1. Cmc21 Ca3Ti2O7(100)/P-43m copper niobium sulfide (100): r²SCAN+rVV10 smallest cross-interface atomic separation 1.82 Å
2. TaW5 (Cmmm, No. 65): DFT-r2SCAN mass density 18.81 g/cm³, signed distance to the hull of all other phases (positive above) -6 meV/atom, atomization energy per atom 8.04 eV/atom, density of states at the Fermi level 0.34 per eV per atom
3. Sc5SbTe5 (C2/m, No. 12): r²SCAN+rVV10 unscreened plasma energy of the conduction electrons 3.13 eV, lowest of the three principal unscreened plasma energies 2.75 eV, energy of the lowest plasmon mode 16.48 eV, solar-weighted absorptance of an optically thick sample 64 %, visible light transmission (VLT) through a 10 nm film 42 %, spectral width of the hyperbolic regime 0.00 eV
4. Y2W2O9 (P-1, No. 2): r²SCAN shifted to the HSE06 gap 589 nm refractive index along an indicatrix axis inclined at 38° to a 2.09, principal refractive index at 589 nm (37° from b) 2.20, refractive index (589 nm, 36° from c) 2.29
5. ordered YPt2In0.5Al1.5 (P-4m2, No. 115): DFT-r2SCAN L* value 80, CIELAB red-green coordinate a* -4, b* 22, C*_ab 22
6. MoPd2Pt (I4/mmm): DFT-r2SCAN mean Bader basin volume V_Bader of Mo 13.1 Å^3, mean Bader basin volume V_Bader of Pd 14.7 Å^3, mean Bader basin volume V_Bader of Pt 17.3 Å^3
7. InSbSe4 (P2/m, No. 10), T/K = 600: r²SCAN+rVV10 lattice thermal conductivity 2.2 W/(m K), isotopically pure κ_ph 2.2 W/(m K), lattice thermal conductivity including grain-boundary scattering (100 nm grains) 1.7 W/(m K), lattice thermal diffusivity 1.4 mm²/s, constant-volume volumetric heat capacity ρc_v 1.58 MJ/(m³ K), C_v-weighted anharmonic phonon linewidth as % of frequency 4.5
8. Ce3CI5 (P-1), (001) surface, ending in I over I and I, from the bulk band edges: DFT-r2SCAN E_vac − E_VBM 4.05 eV
9. Pt4GeTe5 (R-3m): DFT-PBEsol mean atomic volume 21.5 Å³ per atom
10. Sc2TeO6 (P42/mnm, No. 136), scandium-on-tellurium antisite: r²SCAN with HSE06 band edges no-phonon line energy for electron trapping by the defect in charge state -2 2.96 eV, Franck-Condon shift d_FC for capture of an electron by a center of charge -2 1.21 eV, mean phonon energy E_ph for capture of an electron by the -2 charge state 58 meV, HR factor S, lower limit (e⁻ capture, charge state -2) 20.9, classical barrier height E_b for radiationless electron capture at defect charge -2 0.63 eV, luminescence peak if a centre of charge -2 captures an electron radiatively 1.75 eV
11. AsSeS (P21), electrons: HSE06 with spin–orbit coupling peak thermoelectric power factor per relaxation time at 300 K 12 ×10¹⁰ W/(m K² s), peak thermoelectric power factor per relaxation time at 600 K 26 ×10¹⁰ W/(m K² s), peak thermoelectric power factor per relaxation time at 900 K 33 ×10¹⁰ W/(m K² s)
12. ScHfRuPt (F-43m, No. 216), lattice parameters set to ScHfRuCo values: HISS+SOC calculated band gap 0.00 eV
13. monoclinic ZrO2 (P21/c), La on Zr's site next to Nb on Zr's site: DFT-HSE06 (remark: the host may rearrange around La_Zr–Nb_Zr(+2); the host may rearrange around La_Zr(+2)) association energy (positive means attraction) for Fermi level at the host's own trapped hole's level 0.05 eV
14. HfFe6Ga6 (Immm, No. 71): DFT-r2SCAN formation energy -0.25 eV/atom
15. YW4Cu3O12 (Im-3, No. 204): DFT-PBEsol compression modulus 224 GPa
16. Ti5In6 (Immm): DFT-r2SCAN Drude plasma frequency 1.76 eV, rms Fermi velocity ⟨v_F²⟩^(1/2) 2.25 ×10⁵ m/s, figure of merit ρ_0λ 39.4 ×10⁻¹⁶ Ω m², lowest Drude plasma frequency 1.41 eV, largest principal plasma frequency 2.18 eV, resistivity–mean free path product along the best axis 25.4 ×10⁻¹⁶ Ω m²
17. MoCrMn (Imma, No. 74): DFT-r2SCAN net magnetization 0.53 μB per atom
18. NiAs-type VP (P63/mmc, No. 194): DFT-r2SCAN max. atomic moment 1.14 μ_B, magnetisation μ_0M 0.00 T, magnitude of the spin polarization at the Fermi level 0.00 %, energy gain of the FM state over the most stable alternative spin configuration -61 meV per magnetic atom
19. AgCd2GaS4 (Pmn21): DFT-r2SCAN cohesive energy 3.17 eV/atom
20. LaPt4Zn (F-43m): HISS calculated band gap 0.00 eV
21. SrAuZn2Ga (Imm2, No. 44): DFT-r2SCAN formation energy -0.44 eV/atom
22. Y2PdZn3Ga4 (P-4m2, No. 115): DFT-r2SCAN interband imaginary permittivity ε″ at 3 eV 15, interband imaginary permittivity ε″ at 5 eV 8.3
23. PtGeSe (Pca21, No. 29): CAM-B3LYP calculated band gap 3.10 eV
24. Pnma germanium monosulfide (001)/Fd-3m magnesium scandium sulfide (110): r²SCAN+rVV10 separation work 0.51 J m-2, smallest cross-interface atomic separation 2.24 Å, interfacial dipole 0.27 eV